When K2PaNp2S6 (C2/m, no. 12) is calculated with r²SCAN+rVV10, the unit cell volume (Z = 2) is 642.2 Å³ and the volume per atom is 29.19 Å³.
When PdAuTe4 (P2/m, no. 10) is calculated with r²SCAN+rVV10, the unit cell volume (Z = 1) is 155.3 Å³ and the volume per atom is 25.88 Å³.
When half-Heusler lithium zinc phosphide is calculated with r2SCAN, the unit cell volume is 185.8 Å³ and the number of formula units Z is 4.
When W2Mo (P-3m1, no. 164) is calculated with PBEsol, the unit cell volume (3 atoms) is 46.73 Å³.
When Rb2NaMgF6 (Fm-3m) is calculated with r2SCAN, the unit cell volume is 604.8 Å³, the number of atoms in the cell is 40 and the volume per atom is 15.12 Å³.
When NdZn4SbAs3 (R3m) is calculated with r2SCAN, the unit cell volume (hexagonal axes) is 621.8 Å³ and the number of atoms in the cell is 27.
When LiTaNb2O8 (Cm, no. 8) is calculated with SCAN+rVV10, the unit cell volume (Z = 2) is 315.6 Å³.
When WO2 (P21/m) is calculated with r²SCAN+rVV10, the unit cell volume (Z = 2) is 70.56 Å³.